Mg4VO5 in R-3m, temperature: 300 / r2SCAN+U (remark: without scattering by spins) / maximum directional κ_L at room temperature from the r2SCAN+U phonon Boltzmann transport equation 30.89 W/(m K) / κ_l,avg (300 K, isotopically pure, BTE, r²SCAN+U) 29.47 W/(m K) / lattice thermal conductivity along the a axis at room temperature from the Boltzmann transport equation with r2SCAN+U 30.89 W/(m K) / b-axis lattice thermal conductivity κ_l at room temperature from Boltzmann transport theory at the r²SCAN+U level 30.89 W/(m K) / lattice thermal conductivity along the c axis at room temperature (BTE, r2SCAN+U) 18.82 W/(m K)